First-principles data

* NiAgO₂ (space group C2/c, No. 15): PBEsol+DMFT electronic specific heat coefficient 26.676 mJ/(mol K²)
* Mg5NiIn (space group P4/mmm), -1.5% biaxial strain in the (001) plane: PBEsol+DMFT electronic specific heat coefficient 6.398 mJ/(mol K²)
* PbNb₂ (space group I4/mmm, No. 139): PBEsol+DMFT electronic specific heat coefficient 3.510 mJ/(mol K²)
* Au₄AgPt₂Ru (space group R3̄m, No. 166): PBEsol+DMFT electronic specific heat coefficient 50.936 mJ/(mol K²)
* Fe₂Zr₄As₃ (space group Amm2, No. 38): PBEsol+DMFT electronic specific heat coefficient 90.00 mJ/(mol K²)
* RhIrMo₂ (space group P4/mmm, No. 123): PBEsol+DMFT electronic specific heat coefficient 5.216 mJ/(mol K²)
* PtRh₂Hf₃ (space group P4/mmm, No. 123): PBEsol+DMFT electronic specific heat coefficient 12.264 mJ/(mol K²)
* Co₅W (space group P6̄2m, No. 189): PBEsol+DMFT electronic specific heat coefficient 39.012 mJ/(mol K²)
* PtNi3 (space group I4/mmm): PBEsol+DMFT electronic specific heat coefficient 47.16 mJ/(mol K²)
* WMo₃Ta₄ (space group P4/mmm, No. 123): PBEsol+DMFT electronic specific heat coefficient 12.472 mJ/(mol K²)
* IrRh4 (space group I4/m): PBEsol+DMFT electronic specific heat coefficient 17.070 mJ/(mol K²)
* Al₂RhRu₃Ti₂ (space group I4̄m2, No. 119): PBEsol+DMFT electronic specific heat coefficient 10.128 mJ/(mol K²)
* TiTaC (space group Cm, No. 8): PBEsol+DMFT electronic specific heat coefficient 5.103 mJ/(mol K²)
* NiIr₂W (space group P4/mmm, No. 123): PBEsol+DMFT electronic specific heat coefficient 8.304 mJ/(mol K²)
* Pd₂Nb₅ (space group I4/mmm, No. 139): PBEsol+DMFT electronic specific heat coefficient 17.115 mJ/(mol K²)
* Ni2Cd3 (space group P-3m1), on the lattice of Pd2Cd3: PBEsol+DMFT electronic specific heat coefficient 11.365 mJ/(mol K²)
* B2 VRu (space group Pm-3m), at 12 GPa: PBEsol+DMFT electronic specific heat coefficient 9.100 mJ/(mol K²)
* TiNbGe (space group I4/mmm, No. 139): PBEsol+DMFT electronic specific heat coefficient 5.277 mJ/(mol K²)
* ZrCoHg (space group P-62m): PBEsol+DMFT electronic specific heat coefficient 9.516 mJ/(mol K²)
* Al₂PtNi₅ (space group I4/mmm, No. 139): PBEsol+DMFT electronic specific heat coefficient 37.896 mJ/(mol K²)
* WVS₄ (space group Amm2, No. 38): PBEsol+DMFT electronic specific heat coefficient 11.292 mJ/(mol K²)
* Ni3Bi2Te2, (001) film, about 12 Å thick (on the ordered crystal's own axes), with P for the outermost Bi: PBEsol+DMFT electronic specific heat coefficient 15.442 mJ/(mol K²)
* SnCoPt (space group C2/m, No. 12): PBEsol+DMFT electronic specific heat coefficient 15.237 mJ/(mol K²)
* CrTa₅ (space group P3̄m1, No. 164): PBEsol+DMFT electronic specific heat coefficient 17.658 mJ/(mol K²)